Simulation summary

Q: What does r²SCAN give for Ba2Pd6GaGe (C2/m)?
A: The real part of the relative permittivity at 633 nm is 3.4 and the ε″(633 nm) is 17.

Task: estimate the r²SCAN result for Ca6W2N6O (R-3) (external pressure of 3 GPa).
Answer: a 7.302 angstrom, length of lattice vector c 15.40 angstrom, calculated density 4.961 g/cm³, ⟨d_NN⟩ 2.099 angstrom, shortest W nearest-neighbour distance 1.847 angstrom and maximum distance from W to its first-shell neighbors 1.847 angstrom

Task: estimate the r²SCAN result for YCu5Au7 (Imm2).
Answer: volume-normalized absorption cross section of a small nanosphere in water (400–700 nm) 23 μm²/μm³ and volume-normalized absorption cross section of a small nanosphere in water (700–1350 nm) 2.8 μm²/μm³

Task: estimate the r²SCAN+rVV10 result for Ge2TeS (P21/m).
Answer: modulus of rigidity (G) 16 GPa and E 40 GPa

Q: What does PBEsol give for SrCa3Si4 (Pmm2)?
A: The resistivity ρ at 300 K is 41 uOhm cm.

Q: What does PBEsol give for Be2Ge2PBi3 (C2)?
A: The average volume per atom is 25 Å³ per atom.

Task: estimate the DD-RSH-CAM result for Ag(Zn) in AgZnAsO4 (I-4).
Answer: acceptor level (0/-) above E_v 1.83 eV and acceptor level (0/-) below E_c 3.02 eV

Q: What does HSE06 give for manganese bismuth selenide (Bi2MnSe4) (C2/m)?
A: The calculated lowest direct bandgap is 1.52 eV.